Calculated properties

EuYO3 (space group P3m1); r²SCAN; density 6.87 g/cc; energy above the convex hull of competing phases 42 meV atom⁻¹; E_coh per atom 6.43 eV per atom